Computed values

CeLiCl5 [C2/c] | r2SCAN+rVV10 | distance between the nearest lithium and chlorine atoms 2.36 Å | distance between the nearest cerium and chlorine atoms 2.59 Å
Al2AgCa6 [Immm] | r²SCAN | shortest Al–Al bond length 2.60 Å | distance between the nearest calcium and aluminum atoms 3.15 Å | distance between the nearest calcium and silver atoms 3.29 Å
PtBi6PbI12 [R-3] | r2SCAN+rVV10 | distance between the nearest bismuth and platinum atoms 2.73 Å | distance between the nearest bismuth and iodine atoms 3.10 Å | distance between the nearest lead and iodine atoms 3.23 Å
CsZnVP6O18 [P1] | r2SCAN+U | distance between the nearest phosphorus and oxygen atoms 1.48 Å | distance between the nearest vanadium and oxygen atoms 2.00 Å | distance between the nearest zinc and oxygen atoms 2.04 Å | distance between the nearest cesium and oxygen atoms 3.08 Å
Cs2KPu3O12 [R-3m] | r²SCAN | distance between the nearest plutonium and oxygen atoms 1.80 Å | distance between the nearest potassium and oxygen atoms 2.89 Å | distance between the nearest cesium and oxygen atoms 3.08 Å
Np2BaCs2S7 [I4/mmm] | r2SCAN+rVV10 | distance between the nearest neptunium and sulfur atoms 2.44 Å | distance between the nearest barium and sulfur atoms 3.49 Å | distance between the nearest cesium and sulfur atoms 3.55 Å
Ba2NdSbO6 [R-3] | r²SCAN | distance between the nearest antimony and oxygen atoms 2.00 Å | distance between the nearest neodymium and oxygen atoms 2.33 Å | distance between the nearest barium and oxygen atoms 2.80 Å
Ni2MgAsO6 [P1] | r2SCAN+U | distance between the nearest arsenic and oxygen atoms 1.78 Å | distance between the nearest nickel and oxygen atoms 1.89 Å | distance between the nearest magnesium and oxygen atoms 1.98 Å
BiTlCs2F6 [Fm-3m] | r²SCAN | distance between the nearest bismuth and fluorine atoms 2.25 Å | distance between the nearest thallium and fluorine atoms 2.64 Å | distance between the nearest cesium and fluorine atoms 3.47 Å
Sn2Hf2Sc2N [I4/mmm] | r²SCAN | distance between the nearest hafnium and nitrogen atoms 2.18 Å | distance between the nearest scandium and nitrogen atoms 2.35 Å | distance between the nearest scandium and tin atoms 3.00 Å
HgLiKS2 [I-4m2] | r²SCAN | distance between the nearest mercury and sulfur atoms 2.57 Å | distance between the nearest lithium and sulfur atoms 2.57 Å | distance between the nearest potassium and sulfur atoms 3.48 Å
ZrCuCsTeSe2 [Cmcm] | r2SCAN+rVV10 | distance between the nearest copper and selenium atoms 2.41 Å | distance between the nearest copper and tellurium atoms 2.59 Å | distance between the nearest zirconium and selenium atoms 2.72 Å | distance between the nearest cesium and selenium atoms 3.57 Å